{"formula": "Zr₃Ti₂Ir₃", "sg": "#193", "xc": "MACE-MPA-0 (machine-learned potential)", "ΔHf [eV atom⁻¹]": -0.78}